DFT results

According to r2SCAN+U, Cr₃Mn₃Co₂O₁₆ (Cm, No. 8) has an energy above the hull (EAH) of 145 meV atom⁻¹, a N(E_F) of 0.28 per eV per atom, a band-structure Sommerfeld coefficient γ_band of 15.8 mJ/(mol K²) and a ρ of 4.83 g/cm3.
According to r2SCAN+U, AlCo₅O₈ (R3̄m, No. 166) has a C_V at 50 K of 14 J/(mol K), a C_V at 100 K of 63 J/(mol K), a C_V at 200 K of 169 J/(mol K), a C_V at 298 K of 239 J/(mol K), a C_V at 600 K of 315 J/(mol K) and a C_V at 1000 K of 336 J/(mol K).